Simulation summary

## Ni2Zr (space group Fd-3m)
r2SCAN results
unit cell volume: 330.5 Å³
number of formula units Z: 8

## NaP2BiSe6 (space group P21)
PBE results
unit cell volume: 537.1 Å³
number of formula units Z: 2

## Al2PAs (space group P-4m2)
PBEsol results
unit cell volume: 86.60 Å³
number of formula units Z: 1
volume per atom: 21.65 Å³

## Ga2Se2Te (space group Immm)
PET-OMAD-S (machine-learned potential) results
volume of the unit cell: 239.1 Å³
number of atoms in the cell: 10